DFT results

Formula	Space group	System	Functional	Remark	Result
magnesium monosulfide (MgS)	R3m	Cl_S defect, site 3a at 0 0 0.53, in the growth that favours it most	r2SCAN with HSE06 band edges	further charges may be stable	defect formation energy with E_F halfway between the VBM and CBM -0.27 eV
Rb2SnTeO6	R3	on the lattice of K2SnTeO6	r2SCAN+D3(BJ)	-	computed energy gap 3.4 eV